Simulation summary

We ran DFT (r2SCAN) on CrGeON (Pmc2_1) and found that its principal component of the electric field gradient at the nitrogen site is -4.52 ×10²¹ V/m², its (Vxx − Vyy)/Vzz at the N site is 0.84, its magnitude of e²qQ/h at the N site is 2.23 MHz and its highest-frequency N NQR line is 2.14 MHz.

When La2NiIr intermetallic (Amm2) is calculated with DFT (r2SCAN), the mean net atomic charge of La from Bader analysis is 1.29 e, the mean net atomic charge of Ni from Bader analysis is -0.94 e and the mean net atomic charge of Ir from Bader analysis is -1.65 e.

When MoSi2-type AlAu2 (I4/mmm) is calculated with vdW-DF3-opt2, the lowest ω_opt(Γ) (< 0 if imaginary) is 85.89 cm^-1.

When Ca3La2 intermetallic (R-3m) is calculated with DFT (r2SCAN), the d ln M/d ln V is 0.96 and the bulk modulus (K) is 20.0 GPa.

When C14 Laves phase Tc2Sc is calculated with DFT (r2SCAN), the width of the energy range where the principal components of Re ε differ in sign is 0.00 eV and the mean imaginary part of the interband dielectric function from 800 to 2500 nm is 62.

We ran SOGGA on Nb4B2SnS (P-6m2) and found that its formation energy from the elements is -0.8 eV atom⁻¹.

When C16H14N4O6 (C2/c) is calculated with r2SCAN+rVV10, the theoretical band gap Eg is 1.3 eV.

When ScCo2IrB (P4/mmm) is calculated with DFT (r2SCAN), the mean Bader basin volume V_Bader of Sc is 9.8 Å3, the mean Bader basin volume V_Bader of Co is 12.8 Å3, the mean Bader basin volume V_Bader of Ir is 20.2 Å3 and the mean Bader basin volume V_Bader of B is 6.9 Å3.

When MgGe4S2 (P-3m1) is calculated with HSE06+D3, the theoretical band gap Eg is 1.2 eV.

We ran r2SCAN+rVV10 on nickel-site lead in L10 FeNi (P4/mmm) (1 in 16) (remark: doubtful) and found that its total magnetization of the cell is 55.26 μ_B.

We ran r2SCAN+rVV10 on Ag2PTeSe4 (P1) (remark: metallic, and in good metals electrons carry most of the heat) and found that its ratio of bulk modulus to shear modulus is 2.60, its longitudinal acoustic velocity is 2.83 km/s, its transverse elastic wave velocity vt is 1.43 km/s, its average sound velocity is 1.60 km/s, its Debye temperature is 163 K and its theoretical minimum κL is 0.37 W/(m·K).

We ran DFT (r2SCAN) on YAgCr2O8 (yttrium silver chromium oxide) (I-4) and found that its Ag c-axis RMS displacement at 298 K is 0.098 Å, its r.m.s. amplitude of thermal vibration of Ag transverse to the c-axis at T = 298 K is 0.109 Å, its Y c-axis RMS displacement at 298 K is 0.077 Å, its r.m.s. amplitude of thermal vibration of Y transverse to the c-axis at T = 298 K is 0.077 Å, its Cr c-axis RMS displacement at 298 K is 0.081 Å and its r.m.s. amplitude of thermal vibration of Cr transverse to the c-axis at T = 298 K is 0.072 Å.